Compound & Symmetry & Case & Theory & Result \\
\hline
hafnium carbodiimide (Hf(CN$_2$)$_2$) & Pbcn & - & r2SCAN meta-GGA & mean longitudinal polar phonon 69 meV \\
Zr$_2$SeS$_3$ & Pmn2$_1$ & - & HSE06 + spin-orbit coupling & undoped conductivity over relaxation time (900 K) 0.0017 ×10¹⁸ per Ω m s \\
LaRhCuZn & R3m & neutral Cu vacancy, 32-atom cell & r2SCAN meta-GGA & mean outward shift of the defect site's first shell of neighbours -0.015 Å; largest shift of a host atom 0.228 Å \\
InSiTe & R-3m & - & r2SCAN+rVV10 & energy above hull 100 meV/atom; cohesive energy 3.52 eV/atom; density 5.02 g/cm³; formation energy with spin-orbit coupling -0.190 eV/atom \\